1. La$_3$Pt$_2$CuIn$_3$ (P-62m): DFT-r2SCAN relative increase in electrical resistivity with temperature at 300 K 0.34 % per K, resistivity ρ at T = 77 K 8.6 μΩ cm, 8 nm wire resistivity at 300 K along the best of three axes 28 μΩ cm, current-weighted electron mean free path at 300 K 5.5 nm, Drude relaxation time at 300 K 9.7 fs, κ$_{el}$ at 300 K from the Wiedemann–Franz relation 18 W m⁻¹ K⁻¹
2. CaPt3P (P4/nmm): DFT-r2SCAN relative increase in electrical resistivity with temperature at 300 K 0.35 % per K, resistivity ρ at T = 77 K 15 μΩ cm, 8 nm wire resistivity at 300 K along the best of three axes 75 μΩ cm, current-weighted electron mean free path at 300 K 3.7 nm, Drude relaxation time at 300 K 4.9 fs, κ$_{el}$ at 300 K from the Wiedemann–Franz relation 10 W m⁻¹ K⁻¹
3. LaAgGa2Al4 (P4/mmm): DFT-r2SCAN relative increase in electrical resistivity with temperature at 300 K 0.36 % per K, resistivity ρ at T = 77 K 5.0 μΩ cm, 8 nm wire resistivity at 300 K along the best of three axes 48 μΩ cm, current-weighted electron mean free path at 300 K 9.5 nm, Drude relaxation time at 300 K 12 fs, κ$_{el}$ at 300 K from the Wiedemann–Franz relation 26 W m⁻¹ K⁻¹
4. Ni3C (R-3c): DFT-r2SCAN relative increase in electrical resistivity with temperature at 300 K 0.38 % per K, resistivity ρ at T = 77 K 3.9 μΩ cm, 8 nm wire resistivity at 300 K along the best of three axes 30 μΩ cm, current-weighted electron mean free path at 300 K 4.4 nm, Drude relaxation time at 300 K 13 fs, κ$_{el}$ at 300 K from the Wiedemann–Franz relation 26 W m⁻¹ K⁻¹
5. Sc$_3$PtAl$_3$Ge$_2$ (P-62m): DFT-r2SCAN relative increase in electrical resistivity with temperature at 300 K 0.37 % per K, resistivity ρ at T = 77 K 8.0 μΩ cm, 8 nm wire resistivity at 300 K along the best of three axes 70 μΩ cm, current-weighted electron mean free path at 300 K 4.3 nm, Drude relaxation time at 300 K 8.3 fs, κ$_{el}$ at 300 K from the Wiedemann–Franz relation 12 W m⁻¹ K⁻¹